Calculated properties

Ca3Ga3TaSi2O14 [P321] by DFT-r2SCAN -> electron–LO-phonon coupling constant αe 4.39, electron polaron binding energy Ep 223 meV, average ħω_LO 47 meV